Q: What does hybrid DFT (HSE06) give for Na6SeO6 in R-3, No. 148?
A: The calculated energy band gap is 3.05 eV.

Task: estimate the DFT (r2SCAN) result for Rb13K4CuC18O18N18 in C2, No. 5.
Answer: calculated energy band gap 3.74 eV

Task: estimate the hybrid DFT (HSE06) result for AgPtO2 in P2/m, No. 10.
Answer: calculated energy band gap 1.66 eV

Task: estimate the GW (G0W0@r²SCAN) result for PbZrO3 in P4mm, No. 99.
Answer: calculated energy band gap 3.46 eV

Q: What does hybrid DFT (HSE06) give for AcTaO4 in Cmc21?
A: The calculated energy band gap is 4.79 eV.

Task: estimate the hybrid DFT (HSE06) result for MnFe2Co in I4/mmm, No. 139 (remark: doubtful: it relaxed to a cell whose proportions differ from the given one's by over 8%).
Answer: calculated energy band gap 0.00 eV

Q: What does hybrid DFT (HSE06) give for AgAu3Sb in C2/c?
A: The calculated energy band gap is 0.00 eV.

Task: estimate the EV93 result for MgAu4P2 in P42/mnm, No. 136.
Answer: calculated energy band gap 0.00 eV

Q: What does r²SCAN+rVV10 give for C16H10BrNO4 in P-1, No. 2?
A: The calculated energy band gap is 2.02 eV.

Q: What does DFT (r2SCAN) give for Ag2Au7In2 in Immm?
A: The calculated energy band gap is 0.00 eV.

Q: What does r²SCAN+rVV10 give for InTi3Se6 in P-3m1, No. 164?
A: The calculated energy band gap is 0.00 eV.

As measured, bulk TiNi2Sn (Heusler, Fm-3m) has a band gap of 0 eV (a metal, no gap).
Task: estimate the N12 result for a (110) slab of Heusler TiNi2Sn (4.3 Å film).
Answer: calculated energy band gap 0.00 eV

Task: estimate the hybrid DFT (HSE06) result for K2Y2NpSe6 in C2/m.
Answer: calculated energy band gap 2.47 eV

Q: What does DFT (r2SCAN) give for Sr2InIrO6 in Fm-3m, No. 225?
A: The calculated energy band gap is 0.00 eV.

Task: estimate the hybrid DFT (HSE06) result for AgCrSnSe2S2 in Imm2, No. 44.
Answer: calculated energy band gap 0.83 eV

Task: estimate the hybrid DFT (HSE06) result for C8H15Cl3HgN2 in Cc, No. 9.
Answer: calculated energy band gap 4.46 eV